With r2SCAN+rVV10, we obtain for a (010)-oriented surface of Cs$_2$Ag$_2$PaTe$_4$ (C222, No. 21) (remark: may be polar) a surface energy of 0.56 J/m2. Calculations on a (110)-oriented surface of BaIn$_2$As$_2$ (P2/m, No. 10) with r2SCAN meta-GGA yield a surface energy of 0.55 J/m2. With PET-OMat-S (machine-learned potential), we obtain for the (001) surface of KNaZnSe2 (C2/c) (8.1 Å film) a surface energy of 0.23 J/m2. Calculations on a (110)-oriented surface of Rb$_2$HfO$_3$ (Cmcm, No. 63) with r2SCAN meta-GGA yield a surface energy of 0.39 J/m2. With r2SCAN meta-GGA, we obtain for a (021)-oriented surface of Ti$_2$TaO$_2$N (Pmm2, No. 25) a surface energy of 2.13 J/m2. With r2SCAN+U, we obtain for a (010)-oriented surface of Fe$_2$GeO$_5$ (P$\bar{1}$, No. 2) (outermost layer Fe$_2$O$_4$, subsurface FeGe$_2$O$_4$) a surface energy of 1.00 J/m2. Calculations on a (013)-oriented surface of Ba$_2$SrCu$_3$O$_7$ (Pmmm, No. 47) with r2SCAN meta-GGA yield a surface energy of 0.95 J/m2. Calculations on the (010) surface of CuGe2As3 (Cc) (ending in CuGeAs2 over Ge2As2) with r2SCAN meta-GGA yield a surface energy of 0.72 J/m2. Calculations on a (010)-oriented surface of K$_2$TiMoN$_4$ (Pca2$_1$, No. 29) with r2SCAN meta-GGA yield a surface energy of 1.21 J/m2. With HSEsol, we obtain for a (101)-oriented surface of BaMgBiH (P4/nmm, No. 129) (8.4 Å slab) (remark: doubtful: it includes the strain energy of another functional's geometry) a surface energy of 0.60 J/m2. Calculations on the (10-17) surface of Zr5CN4 (P63/mmc) with r2SCAN meta-GGA yield a surface energy of 2.26 J/m2. With r2SCAN+rVV10, we obtain for a (331)-oriented surface of KNa$_2$As (Fm$\bar{3}$m, No. 225) a surface energy of 0.44 J/m2. With r2SCAN meta-GGA, we obtain for the (010) surface of SmAu4Si2 (Cmmm) a surface energy of 0.97 J/m2. Calculations on the (01-11) surface of CaMg2P2 (P-3m1) with r2SCAN meta-GGA yield a surface energy of 0.67 J/m2. Calculations on the (10-11) surface of hexagonal diamond Si (P63/mmc) with r2SCAN meta-GGA yield a surface energy of 1.58 J/m2. Measurements on Si (Fd-3m) find a surface energy of 1.23 J/m² ({111} implied). Calculations on a (010)-oriented surface of PdO$_2$ (Pnnm, No. 58) (outermost layer half a plane of O, subsurface Pd, 2 O and Pd) with r2SCAN meta-GGA yield a surface energy of 1.72 J/m2. Calculations on a (210)-oriented surface of B$_4$As$_3$P (Pmn2$_1$, No. 31) with r2SCAN+rVV10 yield a surface energy of 1.52 J/m2. Calculations on a (010)-oriented surface of monazite-type BiAsO$_4$ (outermost layer half a plane of O, subsurface O, BiO, As, O, O, As, BiO, O, 2 O and O) with r2SCAN meta-GGA yield a surface energy of 0.52 J/m2. Calculations on a (211)-oriented surface of MgZr$_3$O (Pm$\bar{3}$m, No. 221) with r2SCAN meta-GGA yield a surface energy of 1.62 J/m2. With r2SCAN meta-GGA, we obtain for a (001)-oriented surface of NiCu$_2$Al$_6$ (I4/mmm, No. 139) (spin polarization neglected) a surface energy of 1.60 J/m2. With r2SCAN+rVV10, we obtain for the (0001) surface of Al6C3N2 (R-3m) a surface energy of 1.36 J/m2. Calculations on a (0001)-oriented surface of LiMgPtGa (P$\bar{3}$m1, No. 164) with DFT (PBEsol) yield a surface energy of 0.60 J/m2. Calculations on a (110)-oriented surface of Y$_3$RuO$_7$ (C222$_1$, No. 20) with r2SCAN meta-GGA (remark: may be polar) yield a surface energy of 1.25 J/m2. With r2SCAN meta-GGA, we obtain for a (10$\bar{1}$)-oriented surface of K$_2$CeO$_3$ (C2/m, No. 12) a surface energy of 0.45 J/m2. With PBEsol+SOC, we obtain for a (10$\bar{1}$0)-oriented surface of Co$_2$Ni$_2$Cu (P$\bar{3}$m1, No. 164) (4.3 Å slab) a surface energy of 2.82 J/m2. Calculations on a (10$\bar{1}$0)-oriented surface of Ti$_2$C (P$\bar{3}$m1, No. 164) (10.5 Å slab) with r2SCAN meta-GGA yield a surface energy of 2.70 J/m2. With r2SCAN+rVV10, we obtain for a (102)-oriented surface of BeIn$_2$Te$_4$ (I$\bar{4}$, No. 82) a surface energy of 0.52 J/m2. With r2SCAN+rVV10, we obtain for a (0001)-oriented surface of KSnAs (P6$_3$mc, No. 186) a surface energy of 0.53 J/m2. Calculations on the (120) surface of La3Ti2Ge2Si2N11 (Pba2) with r2SCAN meta-GGA (remark: may be polar) yield a surface energy of 1.74 J/m2. With r2SCAN meta-GGA, we obtain for a (110)-oriented surface of MoRuAl (I4mm, No. 107) (10.4 Å slab) a surface energy of 2.57 J/m2. Calculations on a (10$\bar{1}$0)-oriented surface of CaPd$_2$Sn (P6$_3$/mmc, No. 194) (11.8 Å slab) with HSE12 (remark: doubtful: it includes the strain energy of another functional's geometry) yield a surface energy of 1.16 J/m2. With r2SCAN+rVV10, we obtain for the (010) surface of LiGaI4 (P21/c) a surface energy of 0.13 J/m2.